Simulation summary

Zr3Si (Pm-3n) was studied in DFT (LDA), where its volume of the conventional unit cell equals 151.9 Å³, its number of formula units Z equals 2 and its volume per atom equals 18.99 Å³. Within DFT-r2SCAN, Ba2Ag3Se2Te2 (I4/mmm) is found to have a volume of the conventional unit cell of 543.4 Å³ and a number of formula units Z of 2.